Compound  Symmetry  System  Functional  Remark  Result
lanthanum borate (LaBO3)  No. 63  -  r²SCAN  -  modulus of rigidity 49 GPa; Young's modulus 128 GPa
HfO2 covered by BaPt  -  -  r²SCAN  a learned potential made the glass; this method failed a lab check: effective work function on HfO₂  EWF 3.256 eV
SnBa3O4  No. 31  -  r²SCAN  no self-trapped carrier was found  E_ST (electron) 0.00 eV
NiMn2PdPt2Ru2  No. 12  -  PET-OMat-S (machine-learned potential)  -  VRH shear modulus G 106.1 GPa; Young's modulus (Voigt–Reuss–Hill average) 268.8 GPa; Poisson's ratio from the Hill-averaged bulk and shear moduli 0.267; polycrystalline longitudinal sound velocity 5.080 km s⁻¹; polycrystalline shear wave velocity 2.866 km s⁻¹; Debye temperature derived from elastic moduli 394.4 K
trigonal SiO2(10-10)/SrSb2O6(10-11) interface  -  -  r2SCAN+rVV10  -  d_min (film–substrate) 1.63 Å
PtHfSe2Te2  No. 8  atomically thin sheet, 1-layer  HSE06+D3(BJ)  doubtful  surface ionization potential (IP) 5.23 eV
epsilon-silver vanadium oxide  -  nitrogen substitutional on oxygen (N_O), Wyckoff position 4i (0.32, 0, 0.36)  r2SCAN with HSE06 band edges  further charges may be stable  PL FWHM (300 K, hole capture, initial charge -1) 0.38 eV
Sn4MnTe5  No. 79  -  r2SCAN+rVV10  -  rate of change of the band gap with pressure -90.8 meV/GPa; computed bandgap volume deformation potential α_V 3.76 eV; computed logarithmic volume derivative of the minimum direct bandgap 3.47 eV; logarithmic volume derivative of the magnetic moment 0.07; hydrostatic bulk modulus 41.4 GPa
AlCuTeSe  No. 9  holes  HSE06+SOC  -  Seebeck coefficient at 300 K and a carrier concentration of 1e+18 cm⁻³ 422 μV/K; Seebeck coefficient at 300 K and a carrier concentration of 1e+19 cm⁻³ 239 μV/K; Seebeck coefficient at 300 K and a carrier concentration of 1e+20 cm⁻³ 118 μV/K; Seebeck coefficient at 300 K and a carrier concentration of 1e+21 cm⁻³ 53 μV/K
Hg5Te4Se  R3m  -  HSE06+D3  -  atomic volume 32.4 Å³ per atom
TiW(110) [bcc (110)]/SrTiO3(110) interface  -  -  r2SCAN+rVV10  this method failed a lab check: work of separation  interface separation energy 2.40 J/m2
FeCuCa2O3S  No. 129  -  r²SCAN  -  electron eff. mass (ab plane) 8.8 m0
FeBa2O5  No. 107  ↑↑ spin arrangement  GGA-PBEsol  -  atomic volume 15.8 Å³ per atom
KAgSe  P4/nmm  +1.8% shear strain between [001] and [110]  PET-OMAD-S (machine-learned potential)  -  strain energy 0.339 meV atom⁻¹; τ 0.233 GPa
GaNbO4  Cmcm  on the lattice of LuNbO4  r2SCAN+D3(BJ)  -  computed band gap E_g 3.56 eV
VRa2S4  No. 11  -  r2SCAN+rVV10  -  hull distance 0.0 meV atom⁻¹; cohesive energy of the solid 4.79 eV atom⁻¹; D_calc 5.25 g cm⁻³; energy of formation including the spin-orbit interaction -1.844 eV atom⁻¹